formula  symmetry  functional  remark  result
IrCo3Si4  R3  PBEsol  -  cell volume (hexagonal axes) 270.5 Å³; number of atoms in the cell 24
LaFeGe3  I4mm  PET-OMat-S (machine-learned potential)  -  cell volume 191.4 Å³; number of atoms in the cell 10
Rh2VSn  I4/mmm  revPBE  -  cell volume (8 atoms) 125.2 Å³
L10 iron palladium  -  LDA  -  cell volume (Z = 1) 25.50 Å³; volume per atom 12.75 Å³
K2Si2O5  I213  r2SCAN  -  cell volume (36 atoms) 583.9 Å³; volume per atom 16.22 Å³
chalcopyrite cadmium germanium diarsenide  -  r2SCAN  -  cell volume 404.2 Å³; number of atoms in the cell 16
CsGaH4  Pnma  PBEsol  -  cell volume 439.7 Å³; number of formula units Z 4; volume per atom 18.32 Å³
BaLi2AlS4  I222  PET-OMAD-S (machine-learned potential)  -  cell volume (16 atoms) 347.2 Å³
Li6MnB4O10  P-1  PBE+U  -  cell volume (Z = 1) 207.5 Å³
Ca2SeS  P3m1  r2SCAN+rVV10  -  cell volume 488.0 Å³; number of atoms in the cell 20; volume per atom 24.40 Å³
Hg3SbS4  P-43m  PET-OMAD-S (machine-learned potential)  -  cell volume (Z = 1) 218.1 Å³
Mo2Co  Fm-3m  SevenNet-l3i5 (machine-learned potential)  not the ground state  cell volume 189.8 Å³; number of atoms in the cell 12
C15 CaAl2  Fd-3m  revPBE  -  cell volume 526.6 Å³; number of atoms in the cell 24
SnGe2SeTeS  Cm  HISS  doubtful: it relaxed to a cell whose proportions differ from the given one's by over 8%  cell volume 629.0 Å³; number of atoms in the cell 24; volume per atom 26.21 Å³
copper iron diselenide  Pna2_1  r2SCAN  -  cell volume (Z = 4) 338.4 Å³; volume per atom 21.15 Å³
KMg4AsP2  P4/mmm  r2SCAN  -  cell volume 195.8 Å³; number of atoms in the cell 8; volume per atom 24.47 Å³
Cu2CdSnSeTe3  Ama2  MACE-MPA-0 (machine-learned potential)  -  cell volume (Z = 4) 953.3 Å³
Li2PdBr6  P-31m  HSE06+D3  -  cell volume (9 atoms) 236.2 Å³; volume per atom 26.25 Å³
CuSbSe2  P-3m1  r2SCAN+rVV10  -  cell volume 85.68 Å³; number of atoms in the cell 4
HfZr2AlN4  I-4m2  SevenNet-l3i5 (machine-learned potential)  -  cell volume (Z = 2) 183.9 Å³; volume per atom 11.50 Å³
Ti2HgIBr3  Cm  r2SCAN  -  cell volume 424.3 Å³; number of formula units Z 2
In3GaP2Sb2  Pm  MACE-MPA-0 (machine-learned potential)  -  cell volume (8 atoms) 239.1 Å³; volume per atom 29.89 Å³
NbNiCuAl  P63mc  HISS  -  cell volume 109.0 Å³; number of atoms in the cell 8; volume per atom 13.63 Å³
La5Tc2O12  C2/m  r2SCAN  -  cell volume (38 atoms) 576.8 Å³; volume per atom 15.18 Å³
BaMgGa2Al  I-4m2  HSE06  -  cell volume (10 atoms) 239.8 Å³
Pb4MgS5  R-3m  N12  -  cell volume (hexagonal axes) 725.9 Å³; number of formula units Z 3; volume per atom 24.20 Å³
calcium titanium trioxide  P4/mbm  rigid-ion Morse (force field)  -  cell volume (10 atoms) 112.8 Å³; volume per atom 11.28 Å³
La6TiGe2S14  P3  r2SCAN  -  cell volume 546.0 Å³; number of formula units Z 1
KSrRh4As4  P4/mmm  r2SCAN  -  cell volume 206.7 Å³; number of atoms in the cell 10
cubic dimagnesium germanide  -  r2SCAN  -  cell volume (12 atoms) 258.1 Å³
LaRuSi  P4/nmm  HISS  -  cell volume 129.9 Å³; number of formula units Z 2; volume per atom 21.64 Å³
Ti4V  I4/m  r2SCAN  -  cell volume 165.1 Å³; number of formula units Z 2